compound, space group, theory, resistivity–mean free path product along the worst axis [×10⁻¹⁶ Ω m²]
Y2Ga3Al2, Cmcm, DFT-r2SCAN, 40.1